cubic Sr2InIrO6 in Fm-3m, no. 225 | r2SCAN | energy above hull: 49 meV/atom | cohesive energy: 5.05 eV/atom | states at Fermi level: 0.39 per eV per atom | unenhanced Sommerfeld coefficient: 9.2 mJ/(mol K²) | density: 7.26 g/cm³ | formation energy with spin-orbit coupling: -2.052 eV/atom
hexagonal ScNbSnC in P63mc, no. 186 | r2SCAN | energy above hull: 17 meV/atom | cohesive energy: 6.01 eV/atom | states at Fermi level: 0.41 per eV per atom | unenhanced Sommerfeld coefficient: 3.88 mJ/(mol K²) | density: 6.70 g/cm³ | formation energy with spin-orbit coupling: -0.680 eV/atom